Computed values

According to PET-OMAD-S (machine-learned potential), La2ScSi2 (space group Immm) has a volume of the unit cell of 247.9 Å³, a number of formula units Z of 2 and a volume per atom of 24.79 Å³.
At the PBEsol level, L10 NbIr shows a unit cell volume of 31.02 Å³ and a number of formula units Z of 1.